DFT (r2SCAN) gives Y3Rh2PtZn3 (P-62m) a volume of the conventional unit cell of 170.9 Å³ and a number of atoms in the cell of 9.
PET-MAD-S 1.6 (machine-learned potential) predicts that cubic strontium difluoride (Fm-3m) has a unit-cell volume (Z = 4) of 194.6 Å³.
GFN1-xTB (tight binding) gives WMoSe4 (P3m1) a unit cell volume (6 atoms) of 111.3 Å³.
r²SCAN+rVV10 predicts that orthorhombic Pd2SeS (Pmc21) has a unit-cell volume of 887.5 Å³ and a number of formula units Z of 12.